Computed values

With MACE-MPA-0 (machine-learned potential), we obtain for BaCa2LaIr (space group #123) a lowest optical phonon at the zone centre (negative if imaginary) of 30.58 cm⁻¹.

Calculations on rock-salt PbTe (space group Fm-3m) (+2.25% uniaxial strain along [110], other dimensions held) with DFT-PBEsol yield a lowest optical phonon at the zone centre (negative if imaginary) of 20.98 cm⁻¹.

Calculations on gamma-CsPbI3 (space group Pnma) (-2.4% uniaxial strain along [100]) with DFT-HSE06 yield a lowest optical phonon at the zone centre (negative if imaginary) of 14.96 cm⁻¹.

With SG4, we obtain for Ca3SeC3 (space group #187) a lowest optical phonon at the zone centre (negative if imaginary) of 80.40 cm⁻¹, a mean electronic relative permittivity of 5.923 and a long-wavelength refractive index (mean over directions) of 2.434.

With DFT-PBEsol, we obtain for NaYIn2Br6 (space group R3) a lowest optical phonon at the zone centre (negative if imaginary) of 38.78 cm⁻¹, a mean electronic relative permittivity of 4.108, a long-wavelength refractive index (mean over directions) of 2.027 and a birefringence (extraordinary less ordinary index) of -0.051.

Calculations on MgTaPd6 (space group #123) with DFT-HSE06 yield a lowest optical phonon at the zone centre (negative if imaginary) of 100.3 cm⁻¹.

With MACE-MPA-0 (machine-learned potential), we obtain for Mg3Cu2In (space group P4/mmm) a lowest optical phonon at the zone centre (negative if imaginary) of 61.44 cm⁻¹.

Calculations on MgTi2O4 (space group Fd-3m) (+2% biaxial strain in the (110) plane) with DFT-r2SCAN yield a lowest optical phonon at the zone centre (negative if imaginary) of 180.3 cm⁻¹.

With DFT-PBEsol, we obtain for Fr5CuO2Te (space group P4/mmm) (-1% biaxial strain in the (110) plane) a lowest optical phonon at the zone centre (negative if imaginary) of 23.94 cm⁻¹.

Calculations on Ag5Sn (space group #155) with DFT-PBEsol yield a lowest optical phonon at the zone centre (negative if imaginary) of 68.38 cm⁻¹.

Calculations on NbRuIrCo (space group #47) (pressurized to 1.5 GPa) with DFT-PBEsol yield a lowest optical phonon at the zone centre (negative if imaginary) of 147.4 cm⁻¹.

With HISS, we obtain for CaScCu2Ga2 (space group P-3m1) a lowest optical phonon at the zone centre (negative if imaginary) of 95.72 cm⁻¹.

Calculations on CoMn7 (space group #225) with PET-OMat-S (machine-learned potential) yield a lowest optical phonon at the zone centre (negative if imaginary) of 100.2 cm⁻¹.

With DFT-r2SCAN, we obtain for MgHfZnGa (space group Pmmm) (+1.5% biaxial strain in the (010) plane) a lowest optical phonon at the zone centre (negative if imaginary) of 116.0 cm⁻¹.

With MACE-MPA-0 (machine-learned potential), we obtain for GaGePb (space group #166) a lowest optical phonon at the zone centre (negative if imaginary) of 26.36 cm⁻¹.

With DFT-HSE06, we obtain for K2H2Se (space group #15) (lattice fixed to that of K2H2Te) a lowest optical phonon at the zone centre (negative if imaginary) of -100.8 cm⁻¹.